Calculated properties

NaNi2SbO6 (R3) by r²SCAN+U → maximum magnetic moment on an individual atom 1.64 μB, magnetisation μ<sub>0M</sub> 0.22 T, ferromagnetic stabilization energy relative to the lowest competing magnetic order 6 meV per magnetic atom
antifluorite Mg<sub>2</sub>Sn (Fm-3m) by r²SCAN → lowest zone-centre optic mode frequency (negative when imaginary) 193.4 cm-1
LiAcTe2 (Fm-3m) by r²SCAN+rVV10 → net spin moment 0.00 Bohr magnetons per atom
PdPtGe (I-4m2) by r²SCAN → mean density of states in a window of roughly ±0.2 eV centred on E<sub>F</sub> 0.272 states/eV per atom, ⟨v<sub>F</sub>⟩ 10.01 10⁵ m/s, G<sub>H</sub> 43.42 GPa, E<sub>VRH</sub> 120.3 GPa, elastic stiffness c11 219.7 GPa, elastic stiffness c12 169.3 GPa
sylvite (KCl) by r²SCAN → calculated E<sub>gap</sub> 5.91 eV; vs experimental value: band gap = 8.7 eV (single crystal, direct)
hexagonal HfB<sub>2</sub> by PBE → E<sub>form</sub> -1.02 eV per atom; vs experimental value: formation enthalpy = -328.9 kJ/mol (hexagonal, 298 K)
HgMgBi (P4/nmm) by SevenNet-0 (machine-learned potential) → E<sub>form</sub> -0.11 eV per atom
GaAl<sub>2</sub>P<sub>3</sub> (I-4m2), +0.8% [001] uniaxial strain by GFN1-xTB (tight binding) → strain energy 0.295 meV per atom, applied uniaxial stress (σ > 0 for tension) 0.547 GPa
P<sub>2</sub>O<sub>5</sub> (C2) by r²SCAN+rVV10 → bulk modulus 42 GPa; vs experimental value: P2O5 (amorphous): bulk modulus = 24.8 GPa (293 K)
langbeinite-type K<sub>2</sub>Mg<sub>2</sub>Be<sub>3</sub>F<sub>12</sub> by r²SCAN+U, scaled to measurement → r2SCAN+U-derived photon energy of Mn(II) emission 2.12 eV
NiF<sub>4</sub> (I4<sub>1</sub>md) by r²SCAN+U → bulk modulus 59 GPa
ZrOs<sub>2</sub>Si<sub>2</sub> (P4/nmm) by r²SCAN → theoretical density 11.02 g/cc, decomposition energy ΔE<sub>d</sub> (compound minus competing phases) 166 meV per atom, crystal binding energy relative to isolated atoms 6.78 eV per atom, DOS at the Fermi level 0.67 per eV per atom
Mg<sub>2</sub>AsN<sub>3</sub> (Cmc2<sub>1</sub>) by HSE06 → E<sub>form</sub> -0.54 eV per atom
LiAl<sub>3</sub> (P6<sub>3</sub>/mmc) by isotropic Eliashberg theory in PBEsol → superconducting critical temperature T<sub>c</sub> from the isotropic Eliashberg equations 1.3 K
LuPd<sub>2</sub>Au (P4/mmm) by PBEsol → theoretical density 14.48 g/cc, DOS at the Fermi level 0.17 per eV per atom
NaBe4SbO7 (F-43m) by r²SCAN → E<sub>form</sub> -2.54 eV per atom